half-Heusler BiNiSc [F-43m, cubic]; GGA-PBE; unit cell volume (Z = 4): 244.2 Å³; volume per atom: 20.35 Å³
K2LaBiTe4 [P2/m]; HSE; unit-cell volume: 306.1 Å³; number of formula units Z: 1; volume per atom: 38.26 Å³